SevenNet-0 (machine-learned potential) gives Mn3W4 (space group R-3m, #166) an isotropic shear modulus μ (Hill approximation) of 28.90 GPa, an aggregate Young's modulus Y (VRH) of 83.19 GPa, an elastic stiffness coefficient c11 of 273.2 GPa, an elastic stiffness coefficient c12 of 209.6 GPa, an elastic stiffness coefficient c13 of 190.5 GPa and an elastic stiffness coefficient c33 of 325.7 GPa.
CAM-B3LYP predicts that ZnHgS2 (space group I-42d) has an isotropic shear modulus μ (Hill approximation) of 28.40 GPa, an aggregate Young's modulus Y (VRH) of 74.99 GPa, an elastic stiffness coefficient c11 of 93.47 GPa, an elastic stiffness coefficient c12 of 58.96 GPa, an elastic stiffness coefficient c13 of 57.88 GPa and an elastic stiffness coefficient c33 of 90.08 GPa.
SevenNet-0 (machine-learned potential) gives SnZn3Ru4 (space group I4/mmm, #139) an isotropic shear modulus μ (Hill approximation) of 36.22 GPa, an aggregate Young's modulus Y (VRH) of 101.7 GPa, an elastic stiffness coefficient c11 of 239.8 GPa, an elastic stiffness coefficient c12 of 138.1 GPa, an elastic stiffness coefficient c13 of 158.0 GPa and an elastic stiffness coefficient c33 of 202.6 GPa.
rVV10 gives V2MgCl6 (space group C2/m, #12) (remark: not the ground state) an isotropic shear modulus μ (Hill approximation) of 14.76 GPa, an aggregate Young's modulus Y (VRH) of 37.57 GPa, a largest on-site spin moment of 2.581 Bohr magnetons and a Poisson's ratio (Hill) of 0.273.
PET-MAD-S 1.6 (machine-learned potential) predicts that LuFrSe2 (space group R-3m, #166) has an isotropic shear modulus μ (Hill approximation) of 20.15 GPa, an aggregate Young's modulus Y (VRH) of 50.46 GPa, an elastic stiffness coefficient c11 of 66.46 GPa, an elastic stiffness coefficient c12 of 17.66 GPa, an elastic stiffness coefficient c13 of 16.72 GPa and an elastic stiffness coefficient c33 of 69.87 GPa.
PET-MAD-S 1.6+D3(BJ) (machine-learned potential) gives Au2RbAs (space group Cmcm, #63) an isotropic shear modulus μ (Hill approximation) of 8.72 GPa, an aggregate Young's modulus Y (VRH) of 23.50 GPa, a Poisson's ratio (Hill) of 0.348, an aggregate compressional wave velocity VP of 2.199 km/s, a polycrystalline shear wave velocity of 1.063 km/s and a Debye temperature from elastic wave velocities of 114.7 K.
PET-OMat-S (machine-learned potential) gives Al3Ni2Nb (space group P4/mmm, #123) an isotropic shear modulus μ (Hill approximation) of 81.64 GPa, an aggregate Young's modulus Y (VRH) of 208.4 GPa, an elastic stiffness coefficient c11 of 258.6 GPa, an elastic stiffness coefficient c12 of 89.15 GPa, an elastic stiffness coefficient c13 of 126.0 GPa and an elastic stiffness coefficient c33 of 200.5 GPa.
MACE-MPA-0 (machine-learned potential) predicts that Cd2Zn4Mn (space group I4/mmm, #139) (remark: not the ground state) has an isotropic shear modulus μ (Hill approximation) of 28.17 GPa, an aggregate Young's modulus Y (VRH) of 73.82 GPa, an elastic stiffness coefficient c11 of 113.3 GPa, an elastic stiffness coefficient c12 of 30.21 GPa, an elastic stiffness coefficient c13 of 50.16 GPa and an elastic stiffness coefficient c33 of 95.53 GPa.
r²SCAN predicts that CuIrS4 (space group P2/m, #10) has an isotropic shear modulus μ (Hill approximation) of 46.85 GPa, an aggregate Young's modulus Y (VRH) of 114.0 GPa, a Poisson's ratio (Hill) of 0.216, an aggregate compressional wave velocity VP of 4.654 km/s, a polycrystalline shear wave velocity of 2.800 km/s and a Debye temperature from elastic wave velocities of 353.2 K.
MACE-MPA-0 (machine-learned potential) predicts that In2GeS (space group I-42d) has an isotropic shear modulus μ (Hill approximation) of 15.79 GPa, an aggregate Young's modulus Y (VRH) of 42.73 GPa, an elastic stiffness coefficient c11 of 59.55 GPa, an elastic stiffness coefficient c12 of 43.22 GPa, an elastic stiffness coefficient c13 of 40.86 GPa and an elastic stiffness coefficient c33 of 67.75 GPa.
PET-OMAD-S (machine-learned potential) predicts that Zn4BeS5 (space group I-4m2, #119) has an isotropic shear modulus μ (Hill approximation) of 38.33 GPa, an aggregate Young's modulus Y (VRH) of 98.98 GPa, an elastic stiffness coefficient c11 of 137.4 GPa, an elastic stiffness coefficient c12 of 34.08 GPa, an elastic stiffness coefficient c13 of 63.32 GPa and an elastic stiffness coefficient c33 of 115.3 GPa.
r²SCAN predicts that In6GaAs7 (space group R3) (on the lattice of In6GaP7) has an isotropic shear modulus μ (Hill approximation) of 30.63 GPa, an aggregate Young's modulus Y (VRH) of 82.83 GPa, an elastic stiffness coefficient c11 of 141.8 GPa, an elastic stiffness coefficient c12 of 72.65 GPa and an elastic stiffness coefficient c13 of 64.95 GPa.
PET-OMat-S (machine-learned potential) gives SnZn4Mn (space group R3m, #160) (remark: doubtful) an isotropic shear modulus μ (Hill approximation) of 11.05 GPa, an aggregate Young's modulus Y (VRH) of 31.20 GPa, a maximum zone-centre phonon frequency ω_max of the modelled cell of 260.8 cm-1, a Poisson's ratio (Hill) of 0.412, an aggregate compressional wave velocity VP of 3.214 km/s and a polycrystalline shear wave velocity of 1.244 km/s.
PET-OMAD-S+D3(BJ) (machine-learned potential) gives TiKRbCl6 (space group I-4, #82) an isotropic shear modulus μ (Hill approximation) of 11.07 GPa, an aggregate Young's modulus Y (VRH) of 28.31 GPa, an elastic stiffness coefficient c11 of 38.61 GPa, an elastic stiffness coefficient c12 of 8.75 GPa, an elastic stiffness coefficient c13 of 16.64 GPa and an elastic stiffness coefficient c33 of 30.74 GPa.
PBEsol predicts that ordered RuGe0.2Si0.8 (space group P4/mmm, #123) has an isotropic shear modulus μ (Hill approximation) of 114.3 GPa, an aggregate Young's modulus Y (VRH) of 300.5 GPa, an elastic stiffness coefficient c11 of 516.1 GPa, an elastic stiffness coefficient c12 of 148.8 GPa, an elastic stiffness coefficient c13 of 150.7 GPa and an elastic stiffness coefficient c33 of 501.4 GPa.
EAM (force field) predicts that Al10PtNiTi2 (space group I4/mmm, #139) (remark: doubtful: it relaxed to a cell whose proportions differ from the given one's by over 8%) has an isotropic shear modulus μ (Hill approximation) of 21.62 GPa, an aggregate Young's modulus Y (VRH) of 58.74 GPa, a maximum zone-centre phonon frequency ω_max of the modelled cell of 320.7 cm-1, a Poisson's ratio (Hill) of 0.359, an aggregate compressional wave velocity VP of 4.812 km/s and a polycrystalline shear wave velocity of 2.259 km/s.
SevenNet-l3i5 (machine-learned potential) predicts that CdGeTeO6 (space group P312, #149) has an isotropic shear modulus μ (Hill approximation) of 46.58 GPa, an aggregate Young's modulus Y (VRH) of 122.5 GPa, an elastic stiffness coefficient c11 of 243.7 GPa, an elastic stiffness coefficient c12 of 117.0 GPa, an elastic stiffness coefficient c13 of 57.81 GPa and an elastic stiffness coefficient c33 of 124.4 GPa.
PET-OMat-S (machine-learned potential) predicts that RhSc2AlS6 (space group R-3) has an isotropic shear modulus μ (Hill approximation) of 31.60 GPa, an aggregate Young's modulus Y (VRH) of 82.25 GPa, an elastic stiffness coefficient c11 of 103.6 GPa, an elastic stiffness coefficient c12 of 40.74 GPa, an elastic stiffness coefficient c13 of 56.40 GPa and an elastic stiffness coefficient c33 of 110.3 GPa.
PET-MAD-S 1.6 (machine-learned potential) gives Ba6SrCa5Mg4 (space group C2/m) an isotropic shear modulus μ (Hill approximation) of 9.38 GPa, an aggregate Young's modulus Y (VRH) of 22.79 GPa, a maximum zone-centre phonon frequency ω_max of the modelled cell of 166.7 cm-1, a formation energy referenced to the Immm phases of Ba3Sr3Mg2 and Ba3Ca3Mg2 of 1.845 meV per atom, a Poisson's ratio (Hill) of 0.215 and an aggregate compressional wave velocity VP of 3.076 km/s.
PET-MAD-S 1.6 (machine-learned potential) gives In2Ta3Se6 (space group R32, #155) an isotropic shear modulus μ (Hill approximation) of 23.66 GPa, an aggregate Young's modulus Y (VRH) of 59.38 GPa, an elastic stiffness coefficient c11 of 112.5 GPa, an elastic stiffness coefficient c12 of 25.44 GPa, an elastic stiffness coefficient c13 of 16.34 GPa and an elastic stiffness coefficient c33 of 50.89 GPa.
MACE-MPA-0 (machine-learned potential) predicts that MgYNO (space group P4/mmm) has an isotropic shear modulus μ (Hill approximation) of 114.3 GPa, an aggregate Young's modulus Y (VRH) of 275.5 GPa, an elastic stiffness coefficient c11 of 284.8 GPa, an elastic stiffness coefficient c12 of 49.86 GPa, an elastic stiffness coefficient c13 of 91.75 GPa and an elastic stiffness coefficient c33 of 394.1 GPa.
PET-OMat-S (machine-learned potential) predicts that ordered LuTe0.5S0.5 (space group P6_3/mmc, #194) has an isotropic shear modulus μ (Hill approximation) of 40.82 GPa, an aggregate Young's modulus Y (VRH) of 105.2 GPa, a total-energy difference E − E_R-3m of -42.52 meV per atom, a Poisson's ratio (Hill) of 0.288, an aggregate compressional wave velocity VP of 3.873 km/s and a polycrystalline shear wave velocity of 2.114 km/s.
EAM (force field) predicts that CuAgCo2 (space group R3m, #160) has an isotropic shear modulus μ (Hill approximation) of 41.81 GPa, an aggregate Young's modulus Y (VRH) of 113.9 GPa, an elastic stiffness coefficient c11 of 206.8 GPa, an elastic stiffness coefficient c12 of 106.8 GPa, an elastic stiffness coefficient c13 of 93.57 GPa and an elastic stiffness coefficient c33 of 242.6 GPa.
MACE-MPA-0 (machine-learned potential) gives Al3B2NAs4 (space group R3m, #160) an isotropic shear modulus μ (Hill approximation) of 34.66 GPa, an aggregate Young's modulus Y (VRH) of 91.08 GPa, an elastic stiffness coefficient c11 of 117.1 GPa, an elastic stiffness coefficient c12 of 44.86 GPa, an elastic stiffness coefficient c13 of 64.53 GPa and an elastic stiffness coefficient c33 of 175.9 GPa.
PET-OMAD-S (machine-learned potential) gives Mo3SiC (space group Cmcm, #63) (remark: doubtful: the cell is unstable against strain in DFT) an isotropic shear modulus μ (Hill approximation) of 84.65 GPa, an aggregate Young's modulus Y (VRH) of 227.2 GPa, a Poisson's ratio (Hill) of 0.342, an aggregate compressional wave velocity VP of 6.436 km/s, a polycrystalline shear wave velocity of 3.155 km/s and a Debye temperature from elastic wave velocities of 450.9 K.
PET-OMat-S (machine-learned potential) predicts that CuAu3Ag3 (space group Imm2, #44) has an isotropic shear modulus μ (Hill approximation) of 20.96 GPa, an aggregate Young's modulus Y (VRH) of 59.20 GPa, a maximum zone-centre phonon frequency ω_max of the modelled cell of 155.8 cm-1, a Poisson's ratio (Hill) of 0.412, an aggregate compressional wave velocity VP of 3.211 km/s and a polycrystalline shear wave velocity of 1.241 km/s.
PET-OMAD-S (machine-learned potential) gives MgH2 (space group Fm-3m) an isotropic shear modulus μ (Hill approximation) of 18.02 GPa, an aggregate Young's modulus Y (VRH) of 49.18 GPa, an elastic stiffness coefficient c11 of 143.2 GPa, an elastic stiffness coefficient c12 of 18.95 GPa, an elastic stiffness coefficient c44 of 5.14 GPa and a Poisson's ratio (Hill) of 0.364.
MACE-MPA-0 (machine-learned potential) gives SnPdAu (space group Imm2, #44) an isotropic shear modulus μ (Hill approximation) of 18.10 GPa, an aggregate Young's modulus Y (VRH) of 49.82 GPa, a maximum zone-centre phonon frequency ω_max of the modelled cell of 162.0 cm-1, a Poisson's ratio (Hill) of 0.377, an aggregate compressional wave velocity VP of 2.850 km/s and a polycrystalline shear wave velocity of 1.268 km/s.
PET-OMat-S (machine-learned potential) gives ZrW2Mo5 (space group I4/mmm) an isotropic shear modulus μ (Hill approximation) of 94.23 GPa, an aggregate Young's modulus Y (VRH) of 248.8 GPa, an elastic stiffness coefficient c11 of 354.0 GPa, an elastic stiffness coefficient c12 of 196.0 GPa, an elastic stiffness coefficient c13 of 149.0 GPa and an elastic stiffness coefficient c33 of 381.7 GPa.
SevenNet-l3i5 (machine-learned potential) predicts that GaAlIn2Pt12 (space group I4/mmm, #139) has an isotropic shear modulus μ (Hill approximation) of 56.97 GPa, an aggregate Young's modulus Y (VRH) of 156.8 GPa, an elastic stiffness coefficient c11 of 303.5 GPa, an elastic stiffness coefficient c12 of 160.2 GPa, an elastic stiffness coefficient c13 of 178.2 GPa and an elastic stiffness coefficient c33 of 268.2 GPa.
PET-OMat-S (machine-learned potential) gives BaLi2SiSSe3 (space group Cm, #8) an isotropic shear modulus μ (Hill approximation) of 17.43 GPa, an aggregate Young's modulus Y (VRH) of 44.86 GPa, a Poisson's ratio (Hill) of 0.287, an aggregate compressional wave velocity VP of 3.952 km/s, a polycrystalline shear wave velocity of 2.161 km/s and a Debye temperature from elastic wave velocities of 245.6 K.
SevenNet-0+D3(BJ) (machine-learned potential) gives potassium aurate(III) (space group C2/m, #12) an isotropic shear modulus μ (Hill approximation) of 17.22 GPa, an aggregate Young's modulus Y (VRH) of 45.98 GPa, a Poisson's ratio (Hill) of 0.335, an aggregate compressional wave velocity VP of 3.269 km/s, a polycrystalline shear wave velocity of 1.627 km/s and a Debye temperature from elastic wave velocities of 210.9 K.